Simulation summary

Compound	Space group	Case	Method	Remark	Result
orthorhombic Ni5Ti (010) surface	Cmmm, no. 65	10.5 Å thick layer	DFT (LDA)	doubtful: it includes the strain energy of another functional's geometry	surface energy per unit area 2.98 J m-2
Bi2O3	P21/c	N on O's site, site 4e at 0.22 0.05 0.34	r²SCAN with HSE06 band edges	further charges may be stable	zero-phonon line (ZPL) for electron capture at q = 0 2.64 eV; relaxation energy E_rel (electron capture, initial charge 0) 0.62 eV; average phonon energy for electron capture in charge state 0 43 meV; lower-bound Huang-Rhys factor for capture of an electron by the defect with charge 0 14.3; peak emission energy E_em for electron capture at charge 0 (if radiative) 2.02 eV
tetragonal AgPt3Ti8	P4/mmm, no. 123	-	DFT (r2SCAN)	-	mean Bader charge on titanium atoms 0.85 e; mean Bader charge on platinum atoms -1.77 e; mean Bader charge on silver atoms -1.12 e
monoclinic TaZr2Y3N6	C2/m, no. 12	-	DFT (r2SCAN)	-	mean atomic volume 12.8 Å³/atom
BaZrPt	P4/nmm	-	DFT (r2SCAN)	-	number of electrons in occupied 5p states per Ba atom 6.0; centre of gravity of the occupied Ba 5p states with respect to the Fermi energy -14.05 eV; number of electrons in occupied 4d states per Zr atom 3.2; centre of gravity of the occupied Zr 4d states with respect to the Fermi energy -2.19 eV; number of electrons in occupied 5d states per Pt atom 9.0; centre of gravity of the occupied Pt 5d states with respect to the Fermi energy -3.83 eV
monoclinic Mg3Te2Se	Cc, no. 9	-	r²SCAN+rVV10	-	effective mass of electrons at an angle of 8° to the crystallographic a axis 0.21 m_e; electron effective mass along the b axis 0.21 m_e; electron m* at 8° relative to the a–b plane normal 0.21 m_e
TlBi2	P6/mmm	-	r²SCAN+rVV10	-	ε′(633 nm) -21; imaginary relative permittivity (2nk) at 633 nm 18
orthorhombic RhMg2B6	Pbam, no. 55	-	DFT (r2SCAN)	-	⟨V_Bader⟩(Mg) 5.0 Å3; ⟨V_Bader⟩(Rh) 15.0 Å3; ⟨V_Bader⟩(B) 9.8 Å3